{"compound": "K4ZnCdPbSn", "space_group": "Cm", "method": "PBEsol", "cell volume V (Z = 2) [Å³]": 573.9, "volume per atom [Å³]": 35.87}
{"compound": "titanium orthosilicate", "space_group": "Cmmm", "method": "PBE", "cell volume V (Z = 2) [Å³]": 112.4}